DFT results

NiV₄B₄(100) surface (C2/m, no. 12), spin polarisation off by DFT (r2SCAN) => workfunction 3.4 eV
BiCaBaI (R3̄m, no. 166) by r2SCAN+rVV10 => me* 0.58 m_e
Ti₅Te₄(100) deposited on Ca₂SiO₄(010) by r2SCAN+rVV10 => minimum interfacial distance 2.01 Å, interface dipole 1.57 eV
MgCuIn2 (Cmcm) by DFT (r2SCAN) => absolute value of the nuclear quadrupole coupling constant of copper 2.65 MHz, maximum copper nuclear quadrupole resonance (NQR) frequency 1.46 MHz, In-site Vzz 3.70 ×10²¹ V/m², ηQ(In) 0.62, absolute value of the nuclear quadrupole coupling constant of indium 69.0 MHz, maximum indium nuclear quadrupole resonance (NQR) frequency 11.1 MHz